Calculated properties

[a fit to the RPA's screening (on r2SCAN's bands)] silicon nitride imide (space group Cmc2_1, No. 36): range-separation parameter μ = 1.41 Å⁻¹
[a fit to the RPA's screening (on r2SCAN's bands)] Ag2In2GeSe6 (space group Cc, No. 9): range-separation parameter μ = 1.18 Å⁻¹
[a fit to the RPA's screening (on r2SCAN's bands)] LiBTeO5 (space group Cc, No. 9): range-separation parameter μ = 1.44 Å⁻¹
[a fit to the RPA's screening (on r2SCAN's bands)] Cd2GeTe4 (space group I-4, No. 82): range-separation parameter μ = 1.15 Å⁻¹
[a fit to the RPA's screening (on r2SCAN's bands)] C6H5O4N3 (space group P2_1/c, No. 14): range-separation parameter μ = 1.29 Å⁻¹
[a fit to the RPA's screening (on r2SCAN's bands)] olivine magnesium orthosilicate: range-separation parameter μ = 1.44 Å⁻¹